With DFT-r2SCAN, we obtain for the (101) surface of La2Mn2O3Se2 (space group I4/mmm) (ending in half a plane of MnO over La) a displacement of surface oxygen atoms away from the middle of the slab of -0.23 Å and a displacement of surface manganese atoms away from the middle of the slab of -0.31 Å.
With DFT-r2SCAN, we obtain for Sc3NiRu2Ga3 (space group P-62m) an average Bader volume of Sc of 10.6 Å3, an average Bader volume of Ni of 16.0 Å3, an average Bader volume of Ru of 23.4 Å3 and an average Bader volume of Ga of 16.8 Å3.
Calculations on CaNiP2V (space group No. 119) with r2SCAN + spin-orbit coupling yield a spin magnetization μ₀M of 0.15 T.
Calculations on Au2SbSr2 (space group No. 71) with DFT-HSE06 yield a near-Fermi-level density of states (DOS, window half-width ≈ 0.2 eV) of 0.382 states/eV per atom.
With GW (G0W0 from r2SCAN), we obtain for Bi substituting for Sb (site 2 of 2) in SbS2 (space group C2/m) (1 in 12) a computed widest band gap in the vicinity of the Fermi level of 1.622 eV and a computed E_LUMO − E_HOMO of 1.622 eV.
Calculations on O on Sb's site in MgGeSb2 (space group I-42d) with r2SCAN+rVV10 with HSE06 band edges yield a no-phonon line energy for electron trapping by the defect in charge state 0 of 0.77 eV, a relaxation energy for electron capture in charge state 0 of 0.30 eV, a mean phonon energy of the q → q − 1 electron-capture transition with q = 0 of 19 meV, a lower limit on the Huang–Rhys factor for electron capture by a center of charge 0 of 15.4, a classical energy barrier to non-radiative electron capture by the defect in charge state 0 of 0.19 eV and a vertical emission energy for radiative electron capture by the 0 state of 0.47 eV.
With DFT-r2SCAN, we obtain for FeLaSc3 (space group No. 221) a NN Sc–Fe separation of 2.49 Å and a NN La–Sc separation of 3.52 Å.
Calculations on a nitrogen-on-oxygen substitution in Ba2F2O9Ti4 (space group No. 12) (4i, frac. coords. 0.35 0 0.44, growth conditions minimizing the defect's E_form) with r2SCAN with HSE06 band edges yield a defect formation energy at the valence band maximum (q = +1) of 1.54 eV, a defect formation energy at the valence band maximum (q = 0) of 2.25 eV and a defect formation energy at the valence band maximum (q = -1) of 4.21 eV.